r2SCAN+rVV10 gives double perovskite Ba2ScNbO6 a total magnetization per formula unit of 0.00 Bohr magnetons.

r²SCAN predicts that Cs2TiO(P2O7) (Pnma) has a net magnetic moment of 0.00 μB per formula unit.

r2SCAN+rVV10 predicts that rucklidgeite (PbBi2Te4) has a magnetic moment of 0.00 μB/formula unit.

r²SCAN predicts that LuOs2Be3 (P6/mmm) has a total magnetic moment of 0.00 μB/formula unit.

r²SCAN gives GaTi3N2 (P6_3/mmc) a total spin moment per formula unit of 0.00 μB.

HSE06+D3 predicts that Zn4GaSbTe4 (R3m) has a total spin moment of 0.00 μB per formula unit.

r²SCAN predicts that NbF (P3_1) has a total spin moment of 0.00 μB per formula unit.

r2SCAN+U gives PuAm6O12 (R-3) a magnetic moment of 30.00 μB per formula unit.